With r²SCAN, we obtain for Cu<sub>2</sub>Au in Cmmm, #65 a magnetic moment per formula unit of 0.00 μB.
Calculations on SrHf<sub>4</sub>S<sub>8</sub> in C2/m, #12 with r2SCAN+rVV10 yield a magnetic moment per formula unit of 0.00 μB.
With r²SCAN, we obtain for Dy<sub>3</sub>Zn<sub>3</sub>Si<sub>2</sub>Ge in P-62m, #189 (remark: another spin order may be lower) a magnetic moment per formula unit of 14.48 μB.
With PBEsol, we obtain for A15 Mo<sub>3</sub>Sn in Pm-3n, #223 a magnetic moment per formula unit of 0.00 μB.
With r²SCAN, we obtain for NaFeVSe<sub>3</sub> in P2<sub>1</sub>/m, #11 a magnetic moment per formula unit of 1.85 μB.
Calculations on FeV(P<sub>2</sub>O<sub>7</sub>)<sub>2</sub> in P1, #1 with r2SCAN+U yield a magnetic moment per formula unit of 0.00 μB.
With AM05, we obtain for Mn<sub>2</sub>CuC in R-3m, #166 (remark: another spin order may be lower) a magnetic moment per formula unit of 4.75 μB.
With r2SCAN+rVV10, we obtain for La<sub>2</sub>WO<sub>5</sub>(O<sub>2</sub>) in Pbca, #61 a magnetic moment per formula unit of 0.00 μB.
With PBEsol, we obtain for Cu<sub>2</sub>Cr<sub>3</sub>SbS<sub>8</sub> in R-3m, #166 (remark: other calculations of this phase find no net moment) a magnetic moment per formula unit of 7.89 μB.
With r2SCAN+rVV10, we obtain for Ba4Zn5As4O3 in Pmna a magnetic moment per formula unit of 0.00 μB.
With r2SCAN+rVV10, we obtain for RbLaSe<sub>3</sub> in Pmmn, #59 a magnetic moment per formula unit of 0.00 μB.
With r²SCAN, we obtain for Mg14VSn in Amm2 a magnetic moment per formula unit of 0.00 μB.